| Crystal | Space group | Theory | Result |
|---|---|---|---|
| B4 Ir3 Sc1 | P6_3/m, hexagonal | DFT-r2SCAN | modulus of rigidity (G) 115 GPa; Young's modulus of elasticity 304 GPa; Poisson's coefficient ν 0.32; ρ_calc 12.8 g/cm^3; bulk modulus of elasticity 275 GPa; universal anisotropy 0.12 |
| Ir1 Si1 Zr1 | Pnma, orthorhombic | DFT-r2SCAN | zz component of the Zr electric-field-gradient tensor in its principal axis system -4.01 ×10²¹ V/m²; quadrupole asymmetry parameter for zirconium 0.13; absolute value of the nuclear quadrupole coupling constant of zirconium 17.0 MHz; max. NQR freq. (Zr) 5.10 MHz; zz component of the Si electric-field-gradient tensor in its principal axis system 0.61 ×10²¹ V/m² |
| ScTiRuRh | P4mm | DFT-r2SCAN | ε_1 at 633 nm 5.9; ε_2 at 633 nm 19 |
| Cr5 Ga1 | Cmmm, orthorhombic | DFT-r2SCAN | absorptive part of the interband relative permittivity at 3 eV 22; absorptive part of the interband relative permittivity at 5 eV 11 |